Computed values

* Ba₆MgZnSe₈ (#155): SG4 lowest optical phonon frequency at Γ (imaginary shown as negative) 34.80 cm-1
* BeZn₄S₃Te₂ (#160), under biaxial strain of +2% in the (101̄0) plane: HSE06 lowest optical phonon frequency at Γ (imaginary shown as negative) 36.24 cm-1